Calculated properties

Q: What does r2SCAN+rVV10 give for Rb2TlRhBr6 (rubidium thallium rhodium bromide) (Fm-3m, No. 225)?
A: The highest pure quadrupole resonance frequency of bromine is 149 MHz.

Task: estimate the r2SCAN result for intermetallic Ni2Pt (Cmcm, No. 63).
Answer: highest pure quadrupole resonance frequency of nickel 2.37 MHz